First-principles data

Task: estimate the r²SCAN+rVV10 result for C26H34I2N6Ni [P-1].
Answer: energy above the hull (EAH) 194 meV atom⁻¹, cohesive energy per atom 4.63 eV/atom, calculated density 1.80 g/cm3 and formation enthalpy with spin-orbit coupling -0.042 eV/atom

Task: estimate the DFT-r2SCAN result for Ba3In4Sn4 [Immm].
Answer: imaginary part of the interband dielectric function at 3 eV 15 and imaginary part of the interband dielectric function at 5 eV 4.3